DFT results

We ran PBEsol on IrLa6Sn2 in P-62m and found that its volume of the unit cell is 268.6 Å³ and its number of formula units Z is 1. When Ba2SeS in P4/mmm is calculated with r²SCAN, the volume of the unit cell (4 atoms) is 141.5 Å³. We ran r²SCAN on YRh(BO3)2 in R-3 and found that its volume of the unit cell (hexagonal axes) is 312.9 Å³ and its number of formula units Z is 3. When PbSe2Zn in R-3m is calculated with PET-OMAD-S (machine-learned potential), the volume of the unit cell (hexagonal axes) is 274.9 Å³ and the number of formula units Z is 3.